DFT results

At the r2SCAN level, Hf4Mn3Ru (P4/mmm) shows a volume of the conventional unit cell (8 atoms) of 131.5 Å³.
According to r²SCAN+U, Os3FeY3NaO14 (R-3m) has a volume of the conventional unit cell (hexagonal axes) of 790.0 Å³ and a number of formula units Z of 3.
At the LDA level, GaIn4P4As (Imm2) shows a cell volume V of 486.3 Å³ and a number of atoms in the cell of 20.
At the PET-OMat-S (machine-learned potential) level, Y4BS3 (Cmmm) shows a unit cell volume of 334.1 Å³ and a number of formula units Z of 2.
At the r2SCAN level, GaZn2Sc (Cmcm) shows a volume of the conventional unit cell of 263.4 Å³ and a number of formula units Z of 4.
According to r2SCAN, AuNaRb2O (P4/mmm) has a volume of the conventional unit cell of 142.8 Å³ and a number of atoms in the cell of 5.
At the r²SCAN+D3(BJ) level, C4HP5 (P21/c) shows a volume of the conventional unit cell (Z = 4) of 711.7 Å³.
At the r2SCAN level, Cu4KAs2 (R-3m) shows a conventional cell volume (hexagonal axes) of 374.4 Å³ and a number of atoms in the cell of 21.
At the PBE level, InHgO (Cmme) shows a unit-cell volume of 283.9 Å³, a number of atoms in the cell of 12 and a volume per atom of 23.66 Å³.
At the r2SCAN level, Cu3SbSe3 (Pnma) shows a unit cell volume (Z = 4) of 580.4 Å³.
According to HSE06, tetragonal WO3 (P4/ncc) has a unit cell volume (Z = 4) of 219.5 Å³ and a volume per atom of 13.72 Å³.
According to r²SCAN+D3(BJ), Ag2NaPS4 (I-42m) has a conventional cell volume of 349.0 Å³ and a number of formula units Z of 2.
At the PBEsol level, Bi2Mn2Ca (P2_1/m) (remark: not the ground state) shows a unit cell volume of 234.9 Å³ and a number of formula units Z of 2.
According to SevenNet-0 (machine-learned potential), Rh3Al (Pmmn) has a cell volume (8 atoms) of 112.7 Å³.
At the r²SCAN+D4 level, CdAs2 (P-3m1) shows a volume of the conventional unit cell of 64.86 Å³ and a number of atoms in the cell of 3.
At the r²SCAN+rVV10 level, SrO2 (I4/mmm) shows a conventional cell volume of 82.27 Å³, a number of atoms in the cell of 6 and a volume per atom of 13.71 Å³.
At the rVV10 level, V4Si3GeS4 (I-42m) shows a unit cell volume (24 atoms) of 346.5 Å³ and a volume per atom of 14.44 Å³.
At the r2SCAN level, Ra2Cu2CmNbO8 (P4/mmm) shows a cell volume (14 atoms) of 194.6 Å³.
According to r2SCAN, NiNb3Si3 (Immm) has a cell volume V of 415.8 Å³ and a number of formula units Z of 4.
According to HSE06, wurtzite GaP (P63mc) has a unit cell volume of 81.31 Å³, a number of formula units Z of 2 and a volume per atom of 20.33 Å³.
According to MACE-MPA-0 (machine-learned potential), α-Ge3N4 has a conventional cell volume of 359.3 Å³ and a number of atoms in the cell of 28.
According to PBEsol, Hg2ZnSTe2 (P3m1) has a cell volume V (6 atoms) of 175.7 Å³.
At the optB88-vdW level, BaZn2P2 (I4/mmm) shows a conventional cell volume of 214.4 Å³, a number of formula units Z of 2 and a volume per atom of 21.44 Å³.
At the r2SCAN level, Cu2LaNaP2 (P-3m1) shows a conventional cell volume (6 atoms) of 114.4 Å³.
According to PET-OMat-S (machine-learned potential), Cu2NaKRb2Sb2 (Pm) has a volume of the unit cell of 267.6 Å³, a number of formula units Z of 1 and a volume per atom of 33.45 Å³.
At the r2SCAN level, Ag2VGaO4 (C2/m) shows a cell volume V (16 atoms) of 193.6 Å³.
According to r²SCAN+rVV10, HfCe2O6 (I4/mmm) has a unit cell volume of 223.0 Å³ and a number of formula units Z of 2.
According to r2SCAN, NiCaGe (P4/nmm) has a conventional cell volume of 114.5 Å³, a number of formula units Z of 2 and a volume per atom of 19.08 Å³.
According to rigid-ion Morse (force field), SnGeTi2O8 (Pmmm) has a cell volume of 126.7 Å³ and a number of formula units Z of 1.
According to revPBE, NbTaLiNaO6 (R3) has a unit-cell volume (hexagonal axes) of 360.9 Å³ and a number of atoms in the cell of 30.
According to HSE06, NbHfN2 (Pmmn) has a volume of the unit cell (8 atoms) of 89.16 Å³.
According to WC, CdPt5 (Cmmm) has a unit-cell volume (Z = 2) of 187.8 Å³ and a volume per atom of 15.65 Å³.